DFT results

When ZrSnGe2O8 (space group Cmmm) (2 + 2 superlattice) is calculated with MACE-MPA-0 (machine-learned potential), the energy of formation is -2.15 eV per atom.

We ran r2SCAN+D4 on K2TlAsCl6 (space group R3, no. 146) and found that its energy of formation is -1.48 eV per atom.

When CaWO4 (space group I41/a, no. 88) is calculated with MS2, the energy of formation is -2.68 eV per atom. In experiments on it, the formation enthalpy is -387 kcal/mol (298 K).

When MgZnSiO4 (space group Cmc21, no. 36) is calculated with DFT-r2SCAN, the energy of formation is -2.45 eV per atom.